Calculated properties

Q: What does r²SCAN+rVV10 give for monoclinic BiAs3Se6 (P2_1/m)?
A: The heat capacity C_v at 50 K is 110 J/(mol K), the heat capacity C_v at 100 K is 189 J/(mol K), the heat capacity C_v at 200 K is 231 J/(mol K), the heat capacity C_v at 298 K is 241 J/(mol K), the heat capacity C_v at 600 K is 247 J/(mol K) and the heat capacity C_v at 1000 K is 249 J/(mol K).

Task: estimate the r²SCAN+rVV10 result for tetragonal Al2MnTe4 (I-4).
Answer: heat capacity C_v at 50 K 70.0 J/(mol K), heat capacity C_v at 100 K 114.8 J/(mol K), heat capacity C_v at 200 K 151.9 J/(mol K), heat capacity C_v at 298 K 163.1 J/(mol K), heat capacity C_v at 600 K 171.5 J/(mol K) and heat capacity C_v at 1000 K 173.6 J/(mol K)